First-principles data

| compound | symmetry | case | functional | result |
|---|---|---|---|---|
| K2PdNiH6 | P-3m1 | - | MACE-MPA-0 (machine-learned potential) | formation energy -0.27 eV per atom |
| NiMn3O8 | R-3m, #166 | - | r2SCAN+U | mean Bader charge (Ni) 1.53 e; mean Bader charge (Mn) 1.99 e; mean Bader charge (O) -0.94 e |
| Hf2Ni | I4/mcm, #140 | (332)-oriented surface, NM calculation | DFT-r2SCAN | surface energy 2.10 J/m² |
| Ca2AlO4 | I4/mmm | - | DFT-r2SCAN | nearest neighbours (Al–O) 1.85 Å; nearest neighbours (Ca–O) 2.28 Å |